formula & space group & functional & result \\
\hline
Cu4ZnFeGe2S8 & Amm2 & DFT (r2SCAN) & high-frequency edge of the phonon DOS 386 cm^-1; zone-center wavenumber ν_LO of the highest longitudinal mode 380 cm^-1; average phonon frequency ⟨ω⟩ 213 cm^-1; θ_D (from mean phonon frequency) 409 K; largest frequency gap in the phonon band structure 65 cm^-1; zero-point energy (ZPE) 39.7 meV/atom \\
Rb2MnV2O7 & P42/mnm & r2SCAN+U shifted to the HSE06 gap & long-wavelength refractive index 1.81; high-frequency dielectric constant 3.26; real part of the complex refractive index at 589 nm 1.85; birefringence in the long-wavelength limit 0.005; birefringence value (Δn) at λ = 589 nm 0.021; ν_d 22 \\